## Ra2BaCl6 (space group P-3m1)
r2SCAN+rVV10 results
magnetic moment: 0.00 μB per formula unit